Simulation summary

Task: estimate the DFT-PBEsol result for rock-salt MgS (space group Fm-3m).
Answer: conventional cell volume 138.8 Å³ and number of formula units Z 4

Q: What does rev-vdW-DF2 give for LiMg2SbP (space group P3m1)?
A: The conventional cell volume is 113.3 Å³, the number of formula units Z is 1 and the volume per atom is 22.66 Å³.